Calculated properties

Crystal & Symmetry & Functional & Calculated least direct gap [eV] & Calculated band gap with spin-orbit coupling [eV] \\
\hline
AgC2N3 & Pnma, #62 & HSE06 & 4.99 & 4.67 \\
zinc manganese tin oxide (ZnMnSn2O6) & R3, #146 & HSE06 & 2.13 & 2.13 \\
silver scandium zirconium sulfide (AgScZrS4) & Imma, #74 & HSE06 & 1.39 & 1.39 \\
magnesium cobalt technetium oxide (MgCo2Tc2O8) & Imm2, #44 & r2SCAN+U & 1.81 & 1.74 \\